DFT results

Within DFT-r2SCAN, LAO (Cmcm, #63) is found to have a m_h* (∥ c) of 2.0 m_0 and a hole effective mass along [010] of 3.8 m_0.
ScTeI (Pmmn, #59) was studied in r2SCAN+rVV10, where its a-axis hole mass m_h,a equals 0.20 m_0, its hole effective mass along [010] equals 0.44 m_0 and its m_h* (∥ c) equals 9.8 m_0.
Within r2SCAN+rVV10, Cs₄SeF₂ (Cmcm, #63) is found to have an a-axis hole mass m_h,a of 1.3 m_0 and a hole effective mass along [010] of 28 m_0.
TlInThCl6 (P-31c) was studied in r2SCAN+rVV10, where its effective hole mass parallel to the ab plane equals 6.3 m_0 and its m_h* (∥ c) equals 19 m_0.
LaVSe₄ (P1̄, #2) was studied in r2SCAN+rVV10, where its effective hole mass along a direction 5° from the a axis equals 0.67 m_0, its hole eff. mass (7° from [011]) equals 1.7 m_0 and its hole eff. mass (8° from [011̄]) equals 2.8 m_0.
Within DFT-r2SCAN, CuGe₁₂Si₁₆P₃ (P1, #1) is found to have a hole eff. mass (18° from [011̄]) of 0.18 m_0, a hole eff. mass (18° from [111]) of 0.50 m_0 and a hole eff. mass (19° from [11̄0]) of 2.6 m_0.
Within r2SCAN+rVV10, Rb₂BeMnS₄ (Fddd, #70) is found to have an a-axis hole mass m_h,a of 1.7 m_0, a hole effective mass along [010] of 17 m_0 and a m_h* (∥ c) of 31 m_0.
Within r2SCAN+rVV10, CsCaInCl₆ (P312, #149) is found to have an effective hole mass parallel to the ab plane of 19 m_0 and a m_h* (∥ c) of 30 m_0.